DFT results

- Tm2Te3 (Fddd), Te and Tm on each other's sites, charge: 0: r2SCAN+rVV10 (remark: ends as another defect, in which an exchanged atom lies far from the site that it was given) ΔE for site exchange of a nearby atom pair 7.10 eV
- Ti9Se2 (Pbam), Se and Ti on each other's sites, charge: 0: r2SCAN ΔE for site exchange of a nearby atom pair 1.81 eV
- CaAuIn (Pnma), Au and In on each other's sites, charge: 0: r2SCAN ΔE for site exchange of a nearby atom pair 0.79 eV
- HgCrO4 (Cmcm), Cr and Hg on each other's sites, charge: 0: r2SCAN (remark: ends as another defect, in which an exchanged atom lies far from the site that it was given) ΔE for site exchange of a nearby atom pair 3.80 eV
- Y2MoTe3O12 (Pnma), Mo and Te on each other's sites, charge: 0: r2SCAN+rVV10 ΔE for site exchange of a nearby atom pair 0.90 eV
- 211 MAX phase Hf2AlC, Al and Hf on each other's sites, charge: 0: r2SCAN ΔE for site exchange of a nearby atom pair 3.54 eV
- purple plague (AuAl2), Al and Au on each other's sites, charge: 0: r2SCAN ΔE for site exchange of a nearby atom pair 2.13 eV
- columbite-type MgV2O6 (Pbcn), Mg and V on each other's sites, charge: 0: r2SCAN ΔE for site exchange of a nearby atom pair 1.76 eV
- rock-salt LaSe, La and Se on each other's sites, charge: 0: r2SCAN+rVV10 (remark: ends as another defect, in which an exchanged atom lies far from the site that it was given) ΔE for site exchange of a nearby atom pair 9.42 eV
- LiSmCu2P2 (P-3m1), Cu and Li on each other's sites, charge: 0: r2SCAN ΔE for site exchange of a nearby atom pair 0.87 eV
- GdScO3 (Pnma), Gd and Sc on each other's sites, charge: 0: r2SCAN ΔE for site exchange of a nearby atom pair 1.75 eV